TiMnFeGe (F-43m), (110) surface, ending in TiMnFeGe over TiMnFeGe / r2SCAN meta-GGA / direction-averaged surface stress (tensile positive) 2.0 N/m
ordered Nb0.5Ta1.5C (C2/m, monoclinic) / r2SCAN meta-GGA / formation energy -0.70 eV atom⁻¹
Cl6Fr2Te (Fm-3m, cubic) / LAK / formation energy -1.55 eV atom⁻¹
amorphous W52Zr48 / r2SCAN meta-GGA (remark: a learned potential made the glass) / ρ 11.8 g cm⁻³
MgTa2Ti (P4/mmm, tetragonal) / HSE06 hybrid DFT / calculated band-gap energy 0.00 eV
IrZn3Zr4 (Pmmm, orthorhombic) / OFR2 / average DOS within approximately ±0.2 eV of the Fermi level 0.620 states/eV per atom
Te2SO7 (Pmn21), O vacancy, site 2a at 0 0.06 0.09 / r²SCAN+rVV10 with HSE06 band edges (remark: further charges may be stable; The perfect crystal gains by a distortion that a defect or a carrier set off in another calculation, so it is probably unstable at 0 K, and these numbers are for the undistorted form) / transition level ε(2+/0) measured from the VBM 1.74 eV / transition level ε(2+/0) measured down from the CBM 2.71 eV
F5GaGe (C2/c, monoclinic) / r2SCAN meta-GGA (remark: doubtful: it includes the strain energy of another functional's geometry) / formation energy -2.56 eV atom⁻¹
Ag2AuZn6 (C2/m, monoclinic) / r2SCAN meta-GGA / density of states at the Fermi level 0.29 per eV per atom
LiAuF4 (C2/c) / r2SCAN meta-GGA / formation energy -1.92 eV atom⁻¹
CsLaS2 (R-3m, rhombohedral) / r²SCAN+rVV10 shifted to the HSE06 gap / static index of refraction (electronic only) 2.13 / electronic contribution to the dielectric constant 4.55 / n(589 nm) 2.23 / long-wavelength refractive-index anisotropy 0.077 / birefringence at a wavelength of 589 nm 0.095 / Abbe number Vd 15
Br9Cr2Cs3Li (P-3m1, trigonal) / r²SCAN+U+rVV10 / cell volume per atom 29.6 Å³ per atom